Simulation summary

compound & symmetry & system & method & near-Fermi-level density of states (DOS, window half-width ≈ 0.2 eV) [states/eV per atom] \\
\hline
trigonal AgIr$_{2}$Mg$_{6}$ & P$\bar{3}$m1 & - & PBEsol & 0.427 \\
monoclinic Sn$_{6}$Au$_{3}$NiPd$_{2}$ & C2/m & (110) surface plane, 4.0 Å thick & r2SCAN & 0.454 \\